DFT-r2SCAN gives CaRuB4 in Pbam, no. 55 an energy above the ground-state hull of 27 meV atom⁻¹, an atomisation energy per atom of 5.97 eV atom⁻¹, a density of states at the Fermi level of 0.32 per eV per atom, a γ_band of 4.56 mJ/(mol K²) and a density of 5.05 g/cm^3.

r2SCAN+rVV10 gives CoTh2I2 in C2/m, no. 12 an energy above the ground-state hull of 0.0 meV atom⁻¹, an atomisation energy per atom of 5.01 eV atom⁻¹, a density of states at the Fermi level of 0.43 per eV per atom, a γ_band of 5.05 mJ/(mol K²), a density of 8.08 g/cm^3 and a ΔE_f with SOC of -0.883 eV atom⁻¹.

DFT-r2SCAN predicts that Y4Au3Ge in Pmm2, no. 25 has an energy above the ground-state hull of 22 meV atom⁻¹, an atomisation energy per atom of 4.78 eV atom⁻¹, a density of states at the Fermi level of 0.55 per eV per atom, a γ_band of 10.48 mJ/(mol K²), a density of 8.88 g/cm^3 and a ΔE_f with SOC of -0.985 eV atom⁻¹.

DFT-r2SCAN gives Mg2MnReN4 in I-42m, no. 121 an energy above the ground-state hull of 71 meV atom⁻¹, an atomisation energy per atom of 4.80 eV atom⁻¹, a density of states at the Fermi level of 0.25 per eV per atom, a γ_band of 4.64 mJ/(mol K²), a density of 5.67 g/cm^3 and a ΔE_f with SOC of -0.622 eV atom⁻¹.

DFT-r2SCAN gives Ir7Cu in Fm-3m, no. 225 an energy above the ground-state hull of 79 meV atom⁻¹, an atomisation energy per atom of 6.64 eV atom⁻¹, a density of states at the Fermi level of 1.18 per eV per atom, a γ_band of 22.24 mJ/(mol K²), a density of 20.91 g/cm^3 and a ΔE_f with SOC of 0.063 eV atom⁻¹.

DFT-r2SCAN gives PtAu2Sn2Ge2 in C2/m, no. 12 an energy above the ground-state hull of 58 meV atom⁻¹, an atomisation energy per atom of 3.99 eV atom⁻¹, a density of states at the Fermi level of 0.32 per eV per atom, a γ_band of 5.25 mJ/(mol K²), a density of 11.13 g/cm^3 and a ΔE_f with SOC of -0.161 eV atom⁻¹.

r2SCAN+rVV10 predicts that Sr2HgBi2 in Cmc2_1, no. 36 has an energy above the ground-state hull of 11 meV atom⁻¹, an atomisation energy per atom of 2.78 eV atom⁻¹, a density of states at the Fermi level of 0.004 per eV per atom, a γ_band of 0.045 mJ/(mol K²), a density of 7.63 g/cm^3 and a ΔE_f with SOC of -0.844 eV atom⁻¹.

r2SCAN+rVV10 predicts that AgPb3Br6Cl2 in C2/m has an energy above the ground-state hull of 88 meV atom⁻¹, an atomisation energy per atom of 2.89 eV atom⁻¹, a density of states at the Fermi level of 0.35 per eV per atom, a γ_band of 10.0 mJ/(mol K²), a density of 5.42 g/cm^3 and a ΔE_f with SOC of -0.821 eV atom⁻¹.

DFT-r2SCAN gives Sr2NiIr3Ge4 in P-4m2, no. 115 an energy above the ground-state hull of 86 meV atom⁻¹, an atomisation energy per atom of 5.10 eV atom⁻¹, a density of states at the Fermi level of 0.56 per eV per atom, a γ_band of 13.2 mJ/(mol K²), a density of 9.83 g/cm^3 and a ΔE_f with SOC of -0.577 eV atom⁻¹.

DFT-r2SCAN predicts that Cu11As3 in Amm2, no. 38 has an energy above the ground-state hull of 50 meV atom⁻¹, an atomisation energy per atom of 3.63 eV atom⁻¹, a density of states at the Fermi level of 0.19 per eV per atom, a γ_band of 6.3 mJ/(mol K²) and a density of 8.71 g/cm^3.

DFT-r2SCAN gives YMg8Zn4 in I4/mmm, no. 139 an energy above the ground-state hull of 7 meV atom⁻¹, an atomisation energy per atom of 1.97 eV atom⁻¹, a density of states at the Fermi level of 0.31 per eV per atom, a γ_band of 9.5 mJ/(mol K²) and a density of 3.53 g/cm^3.

DFT-r2SCAN predicts that WCo7 in Fm-3m, no. 225 has an energy above the ground-state hull of 176 meV atom⁻¹, an atomisation energy per atom of 4.96 eV atom⁻¹, a density of states at the Fermi level of 0.90 per eV per atom, a γ_band of 16.96 mJ/(mol K²), a density of 11.12 g/cm^3 and a ΔE_f with SOC of 0.177 eV atom⁻¹.